First-principles data

PET-OMat-S (machine-learned potential) gives TiNiAl in P6<sub>3</sub>/mmc a unit cell volume (6 atoms) of 83.23 Å³. r2SCAN+rVV10 predicts that C13H11N3O2 in Cc has a unit cell volume (116 atoms) of 1090 Å³ and a volume per atom of 9.400 Å³. optB88-vdW gives boron monophosphide (BP) in P6<sub>3</sub>/mmc a unit cell volume (Z = 2) of 65.53 Å³ and a volume per atom of 16.38 Å³. MACE-MPA-0 (machine-learned potential) predicts that ZrGeSi<sub>2</sub>O<sub>8</sub> in I-4 has a unit cell volume (Z = 2) of 237.4 Å³.